Simulation summary

formula  symmetry  method  result
monoclinic TlPO₃  P2₁/c, #14  r²SCAN  conventional cell volume (20 atoms) 327.9 Å³
Ag3Al5  Amm2  HSE  conventional cell volume (16 atoms) 267.3 Å³